Computed values

intermetallic ScRhIn (Pnma, #62) / r²SCAN / states at the Fermi level per eV per atom of its element (Sc 3d) 0.35 / states at the Fermi level per eV per atom of its element (Rh 4d) 0.29 / states at the Fermi level per eV per atom of its element (In 5s) 0.043 / states at the Fermi level per eV per atom of its element (In 5p) 0.31
intermetallic Ti5Ir (C2/m, #12) / PET-MAD-S 1.6 (machine-learned potential) / lowest optical phonon at the zone centre (negative if imaginary) 80.39 cm⁻¹
intermetallic ScAu6Zn8 (R-3, #148) / r²SCAN / permittivity at 633 nm (ε1) -0.63 / permittivity at 633 nm (ε2) 23
In3GaSn (P21/m) / r²SCAN / states at the Fermi level per eV per atom of its element (In 5s) 0.13 / states at the Fermi level per eV per atom of its element (In 5p) 0.24 / states at the Fermi level per eV per atom of its element (Ga 4s) 0.076 / states at the Fermi level per eV per atom of its element (Ga 4p) 0.27 / states at the Fermi level per eV per atom of its element (Sn 5s) 0.068 / states at the Fermi level per eV per atom of its element (Sn 5p) 0.35
ScNbRuIn (P4mm) / LDA (VWN) / density of states within about 0.2 eV of the Fermi level 0.823 states/eV per atom / mean Fermi velocity 2.266 10⁵ m/s
intermetallic Mg2Rh2Hg (Cmcm, #63) / r²SCAN / density 9.40 g/cm³ / cohesive energy 3.24 eV/atom / states at Fermi level 0.426 per eV per atom
half-Heusler titanium cobalt antimonide / optB86b-vdW / energy of formation -0.67 eV/atom
AgAuTeS3 (P21/m, #11) / r²SCAN / interband onset 0.93 eV / sunlight absorbed by an opaque piece 64 % / daylight through a 10 nm film 42 % / width of hyperbolic range 0.00 eV / mean interband ε2 from 800 to 2500 nm 3.4